Computed values

Q: What does r2SCAN+rVV10 give for BaAuF (Cmcm)?
A: The resistivity × MFP, worst axis is 881 ×10⁻¹⁶ Ω m².